compound, symmetry, theory, result
FeIr₃, "Pmmm, orthorhombic", r2SCAN, unit cell volume (Z = 1) 55.04 Å³
K₂HgSiSe₄, "I4̄2m, tetragonal", LDA, unit cell volume 400.3 Å³; number of atoms in the cell 16
TlYTe₂, "R3m, rhombohedral", HISS, unit cell volume (hexagonal axes) 421.2 Å³; number of formula units Z 3
scheelite-type PbWO₄, -, PET-OMAD-S (machine-learned potential), unit cell volume 356.3 Å³; number of formula units Z 4
TlCl, "Pm3̄m, cubic", vdW-DF3-opt2, unit cell volume (2 atoms) 55.24 Å³; volume per atom 27.62 Å³
Cd₄MnS₅, "R3m, rhombohedral", WC, unit cell volume (hexagonal axes) 729.1 Å³; number of formula units Z 3; volume per atom 24.30 Å³
Sn3SiS6, R3, LDA, unit cell volume (hexagonal axes) 667.4 Å³; number of formula units Z 3
Fe₅O₈, "P1̄, triclinic", r2SCAN, unit cell volume 130.5 Å³; number of atoms in the cell 13
Ti2TaC3, P-3m1, LDA, unit cell volume (6 atoms) 60.64 Å³
Sr2YNbO6, C2/m, PBEsol, unit cell volume 278.6 Å³; number of formula units Z 2
Ra2IrO5, Pnma, r2SCAN+rVV10, unit cell volume (32 atoms) 502.7 Å³
ThSe, P-6m2, r2SCAN, unit cell volume 54.48 Å³; number of atoms in the cell 2
Sc₂NiGa₈, "P4/mmm, tetragonal", r2SCAN, unit cell volume (Z = 1) 178.9 Å³; volume per atom 16.26 Å³
GeCl, "R3̄m, rhombohedral", r2SCAN+D4, unit cell volume (hexagonal axes) 340.1 Å³; number of atoms in the cell 12
Al₃InN₄, "Cmmm, orthorhombic", LDA, unit cell volume 146.6 Å³; number of formula units Z 2
InI, P63/mmc, HSE06+D3, unit cell volume (Z = 2) 156.7 Å³
Bi₂Ge₇Te₁₀, "Cm, monoclinic", r2SCAN+rVV10, unit cell volume 1104 Å³; number of formula units Z 2
K₂Tc₃Se₆, "C2/c, monoclinic", r2SCAN, unit cell volume 2167 Å³; number of formula units Z 8
Hf₃O, "R3̄c, rhombohedral", r2SCAN, unit cell volume (hexagonal axes) 411.4 Å³; number of formula units Z 6
Zr₂MoGe₂, "P4/mbm, tetragonal", PET-OMAD-S (machine-learned potential), unit cell volume 173.5 Å³; number of atoms in the cell 10
Al₃Pb, "Pm3̄m, cubic", PBE, unit cell volume 85.91 Å³; number of formula units Z 1
Sc₂Te₂Se, "Immm, orthorhombic", r2SCAN, unit cell volume 281.2 Å³; number of formula units Z 2
Nb3Sb, Pm-3n, PBE, unit cell volume 148.6 Å³; number of formula units Z 2
Eu₃Ir₂H₁₂, "P3̄m1, trigonal", r2SCAN, unit cell volume (17 atoms) 190.1 Å³; volume per atom 11.18 Å³